{"formula": "Ta", "sg": "Im-3m", "xc": "r²SCAN+rVV10", "density [g/cm³]": 16.80, "cohesive energy [eV/atom]": 8.34, "states at Fermi level [per eV per atom]": 1.212, "lab value": "density = 16.4 g/cm³ (298 K), cohesive energy = 8.1 eV per atom (bcc)"}
{"formula": "SrAgSb", "sg": "P4/nmm", "xc": "hybrid DFT (HSE06)", "theoretical least direct gap [eV]": 0.22}
{"formula": "Ac2Hf3O9", "sg": "P-3c1", "xc": "DFT (r2SCAN)", "volume [Å³ per atom]": 14.9}
{"formula": "As2S3", "sg": "C2/m", "case": "in the P2S3 lattice", "xc": "PBE+D3(BJ)", "mean distance to the nearest neighbour [Å]": 2.364, "mean distance from the As site to its first shell of neighbours [Å]": 2.464}
{"formula": "Li3YPdBi2", "sg": "R3m", "xc": "hybrid DFT (HSE06)", "theoretical band gap [eV]": 0.21}
{"formula": "Ag3GaTe2I2", "sg": "P-4m2", "xc": "r²SCAN+rVV10", "density-of-states mass of the electrons [mₑ]": 0.15, "electron mass in the lightest direction [mₑ]": 0.14, "electron mass in the heaviest direction [mₑ]": 0.23, "electrons' distance to the next band at their edge [eV]": 1.41, "density-of-states mass of the holes [mₑ]": 1.93, "hole mass in the lightest direction [mₑ]": 0.71}
{"formula": "InSn2I5", "sg": "I4/mcm", "xc": "hybrid DFT (HSE06)", "theoretical band gap [eV]": 1.83}
{"formula": "Cs4KBr5", "sg": "I-4m2", "xc": "r²SCAN+rVV10", "magnetic moment [μB per atom]": 0.00}